| Compound | Symmetry | Theory | Remark | Result |
|---|---|---|---|---|
| cubic Ba2RuFeS6 | #225 | WC | doubtful: it includes the strain energy of another functional's geometry | energy of formation -0.91 eV/atom |
| tetragonal Ba2SnTe2F2 | #115 | r2SCAN+rVV10 | - | volume 30.5 Å³/atom |